Simulation summary

| formula | space group | method | result |
|---|---|---|---|
| ordered K₁.₅Na₀.₅O | P4̄m2 | HSE | calculated min. direct gap 3.076 eV |
| NiAlAm₃S₇ | P6₃ | r²SCAN | electron effective mass in the ab plane 17 mₑ; effective electron mass in the c direction 16 mₑ |